DFT results

Q: What does PBEsol give for Sr2HfNbO6 (I4/m, #87)?
A: The unit-cell volume is 263.6 Å³, the number of atoms in the cell is 20 and the volume per atom is 13.18 Å³.